{"compound": "CoCr3(PO4)6", "space_group": "P1", "method": "r2SCAN+U", "local magnetic moment on Co [μ_B]": 2.98}
{"compound": "YV2Co10", "space_group": "Immm", "method": "r2SCAN", "local magnetic moment on Y [μ_B]": -0.23, "local magnetic moment on V [μ_B]": -0.34}
{"compound": "tetragonal V3Cr2Rh", "space_group": "P4/mmm", "method": "r2SCAN", "local magnetic moment on Cr [μ_B]": -1.59}
{"compound": "rhombohedral Y3Fe6Co2Ni", "space_group": "R-3m", "method": "r2SCAN", "local magnetic moment on Fe [μ_B]": 2.79, "local magnetic moment on Co [μ_B]": 1.89, "local magnetic moment on Ni [μ_B]": 0.71}
{"compound": "cubic CsNa4Cu3F12", "space_group": "Im-3", "method": "r2SCAN", "local magnetic moment on Cu [μ_B]": 0.51, "local magnetic moment on F [μ_B]": 0.04}
{"compound": "triclinic Ba2GaAmSe5", "space_group": "P-1", "method": "r2SCAN+rVV10", "local magnetic moment on Am [μ_B]": 5.94}
{"compound": "Zr6IrCu5", "space_group": "Cmmm", "method": "r2SCAN", "local magnetic moment on Ir [μ_B]": -0.10}
{"compound": "hexagonal YSc5", "space_group": "P-62m", "method": "r2SCAN", "local magnetic moment on Y [μ_B]": 0.30}
{"compound": "triclinic FeCo2", "space_group": "P-1", "method": "r2SCAN", "local magnetic moment on Fe [μ_B]": 2.91}
{"compound": "monoclinic K2LiPuBr6", "space_group": "P21/c", "method": "r2SCAN+U", "local magnetic moment on Pu [μ_B]": 4.80}
{"compound": "Ag2Cr3NbS8", "space_group": "C2", "method": "r2SCAN", "local magnetic moment on Nb [μ_B]": 0.12}
{"compound": "orthorhombic LaTiF6", "space_group": "Immm", "method": "r2SCAN+U", "local magnetic moment on Ti [μ_B]": 0.73}
{"compound": "orthorhombic FeCoNiIr", "space_group": "Pmmm", "method": "r2SCAN", "local magnetic moment on Fe [μ_B]": 3.16, "local magnetic moment on Co [μ_B]": 2.00, "local magnetic moment on Ni [μ_B]": 0.71, "local magnetic moment on Ir [μ_B]": 0.65}
{"compound": "tetragonal Nb4Mn5Al", "space_group": "P4/mmm", "method": "r2SCAN", "local magnetic moment on Al [μ_B]": -0.11}
{"compound": "orthorhombic YZnAl", "space_group": "Ima2", "method": "r2SCAN", "local magnetic moment on Y [μ_B]": 0.10}
{"compound": "hexagonal Cs6MnTe4", "space_group": "P63mc", "method": "r2SCAN+rVV10", "local magnetic moment on Mn [μ_B]": 4.43}
{"compound": "L12 MnNi3", "space_group": "Pm-3m", "method": "r2SCAN", "local magnetic moment on Mn [μ_B]": 3.54, "local magnetic moment on Ni [μ_B]": 0.74, "lab value": "ordered moment = 3.15 μB (for Mn, atomically ordered alloy, approximate value), ordered moment = 0.3 μB (Cu3Au type, ordered, for Ni, 298 K, neutron diffraction)"}
{"compound": "Na3Pu3TaS8", "space_group": "R-3m", "method": "r2SCAN", "local magnetic moment on Pu [μ_B]": 4.79, "local magnetic moment on Ta [μ_B]": 0.40}
{"compound": "Cr3FeRh12", "space_group": "P4/mmm", "method": "r2SCAN", "local magnetic moment on Fe [μ_B]": -3.32}
{"compound": "AgGa2S4", "space_group": "P-42m", "method": "r2SCAN", "local magnetic moment on Ag [μ_B]": 0.05, "local magnetic moment on S [μ_B]": 0.06}
{"compound": "monoclinic Cs2PuO2Br4", "space_group": "P21/c", "method": "r2SCAN+rVV10", "local magnetic moment on Pu [μ_B]": 1.64, "local magnetic moment on O [μ_B]": -0.10}
{"compound": "monoclinic Li2CeYSe4", "space_group": "P2/m", "method": "r2SCAN", "local magnetic moment on Ce [μ_B]": 1.01}
{"compound": "NH4ReCl6", "space_group": "C2/c", "method": "r2SCAN+rVV10", "local magnetic moment on Re [μ_B]": 1.24}
{"compound": "orthorhombic NbVMn2", "space_group": "Pmma", "method": "r2SCAN", "local magnetic moment on Nb [μ_B]": -0.84, "local magnetic moment on V [μ_B]": -2.03}
{"compound": "tetragonal EuBi3O4Br4", "space_group": "P4mm", "method": "r2SCAN+rVV10", "local magnetic moment on Eu [μ_B]": 6.04}
{"compound": "monoclinic Na2UPu2Se6", "space_group": "C2/m", "method": "r2SCAN+rVV10", "local magnetic moment on U [μ_B]": 2.03, "local magnetic moment on Pu [μ_B]": 4.81}
{"compound": "LaCeCd2As2O2", "space_group": "P4mm", "method": "r2SCAN", "local magnetic moment on Ce [μ_B]": 0.90}
{"compound": "rhombohedral Yb3Pd4", "space_group": "R-3", "method": "r2SCAN", "local magnetic moment on Yb [μ_B]": 0.40}
{"compound": "RuV3S6", "space_group": "P-1", "method": "r2SCAN", "local magnetic moment on Ru [μ_B]": -0.07}
{"compound": "tetragonal CrFeRh2", "space_group": "I-4m2", "method": "r2SCAN", "local magnetic moment on Cr [μ_B]": -3.04, "local magnetic moment on Fe [μ_B]": 3.20}
{"compound": "tetragonal Cs3RuF7", "space_group": "P4/mbm", "method": "r2SCAN", "local magnetic moment on Ru [μ_B]": 1.18}
{"compound": "SrPuV2O8", "space_group": "I-4m2", "method": "r2SCAN", "local magnetic moment on Pu [μ_B]": 3.60}